Calculated properties

We ran DFT (r2SCAN) on Pb2Y [P6/mmm, #191] and found that its heat of formation is -0.27 eV per atom. In the lab, Pb2Y (phase not stated) shows a formation enthalpy of -111.7 kJ/mol (direct isoperibol calorimetry).

When Mo2S8TiZr [Cm, #8] is calculated with SCAN (remark: doubtful: it includes the strain energy of another functional's geometry), the heat of formation is -1.10 eV per atom.

We ran r2SCAN+rVV10 on C15H8O7S [P-1] and found that its heat of formation is -0.30 eV per atom.

When WTe2 [Pmn21] is calculated with optB88-vdW, the heat of formation is -0.07 eV per atom. When it is measured, the formation enthalpy is -38 kJ/mol (single crystal, 298.15 K, fluorine combustion calorimetry).

When C4Ge2NbSi5 [P3m1, #156] is calculated with DFT (r2SCAN), the heat of formation is 0.18 eV per atom.

When BiCsF6Tl2 [R3, #146] is calculated with PET-MAD-S 1.6 (machine-learned potential), the heat of formation is -2.41 eV per atom.

We ran PET-OMat (a learned potential that was trained on PBE), at its own relaxed structure and not DFT's on K2S [Fm-3m, #225] and found that its heat of formation is -1.06 eV per atom. When K2S (Fm-3m) is measured, the formation enthalpy is -376 kJ/mol, or -1.3 eV/atom (298 K).

We ran DFT (r2SCAN) on Ga5IrLa [P4/mmm, #123] and found that its heat of formation is -0.58 eV per atom.

When Te3YZr2 [Amm2, #38] is calculated with r2SCAN+rVV10, the heat of formation is -1.20 eV per atom.

We ran DFT (r2SCAN) on Co2Ni3Se8 [C2/m, #12] and found that its heat of formation is -0.33 eV per atom.

We ran DFT (r2SCAN) on chalcopyrite As2SiZn and found that its heat of formation is -0.28 eV per atom. Measurements on it find a formation enthalpy of -92.9 kJ/mol.

We ran DFT (r2SCAN) on CaLaSr [P4/nmm, #129] and found that its heat of formation is 0.03 eV per atom.

We ran DFT (r2SCAN) on Nb2Pd8As [Immm] and found that its heat of formation is -0.34 eV per atom.

When AlGaV2O8 [P-1] is calculated with DFT (PBEsol), the heat of formation is -2.41 eV per atom.

We ran DFT (r2SCAN) on AgAuO2Pt [P2/m, #10] and found that its heat of formation is -0.36 eV per atom.

We ran hybrid DFT (HSE06) on CuSi2Sr [Cmcm, #63] and found that its heat of formation is -0.32 eV per atom.

We ran r2SCAN+U on ilmenite-type CoMnO3 and found that its heat of formation is -1.68 eV per atom.

We ran optB86b-vdW on In4GaP3As2 [R3m] (remark: doubtful: it includes the strain energy of another functional's geometry) and found that its heat of formation is -0.19 eV per atom.

When CH6Br3CaP [P1, #1] is calculated with r2SCAN+rVV10, the heat of formation is -0.76 eV per atom.

We ran hybrid DFT (HSE06) on α-Fe2O3 and found that its heat of formation is -1.76 eV per atom. As measured, it has a formation enthalpy of -824.2 kJ/mol, or -1.708 eV/atom.

When CCsNS [Pnma, #62] is calculated with optB88-vdW, the heat of formation is -0.57 eV per atom. As measured, it has a formation enthalpy of -50 kcal/mol (298 K, thiocyanate).

We ran r2SCAN+SOC on RbNaPb2Sb2 [P3m1] and found that its heat of formation is -0.37 eV per atom.

When F48Se7V [R-3, #148] is calculated with HSE06+D3, the heat of formation is -1.75 eV per atom.

We ran OFR2 on Ru3Ta2Ti2W [P4/mmm, #123] (superlattice with a 4 + 4 repeat) and found that its heat of formation is -0.43 eV per atom.

We ran r2SCAN+D4 on AlGaIn2Se4 [P1, #1] (remark: doubtful: it includes the strain energy of another functional's geometry) and found that its heat of formation is -0.65 eV per atom.

We ran r2SCAN+rVV10 on K2ZnBr3Cl [P21/m] and found that its heat of formation is -1.69 eV per atom.

We ran DFT (r2SCAN) on GeTiV [I4/mmm, #139] and found that its heat of formation is -0.64 eV per atom.

When AsPd6 [P4/mmm, #123] is calculated with DFT (r2SCAN), the heat of formation is -0.23 eV per atom.

We ran LDA+SOC on Cd2HgSSe2 [Imm2, #44] (remark: doubtful: it includes the strain energy of another functional's geometry) and found that its heat of formation is -0.44 eV per atom.

We ran DFT (PBEsol) on MgS5Zn4 [R3m, #160] and found that its heat of formation is -0.92 eV per atom.

When CuO4Ru [P2_1/c, #14] is calculated with DFT (r2SCAN), the heat of formation is -0.85 eV per atom.

When Co14CrNi [P4/mmm, #123] is calculated with DFT (r2SCAN), the heat of formation is 0.06 eV per atom.